Within r²SCAN shifted to the HSE06 gap, BCuO5Sb (C2/c, #15) is found to have a refractive index at long wavelengths of 1.88, an electronic permittivity of 3.55, a refractive index at 589 nm of 1.93, a birefringence at long wavelengths of 0.176, a birefringence at 589 nm of 0.201 and a Abbe number of 25.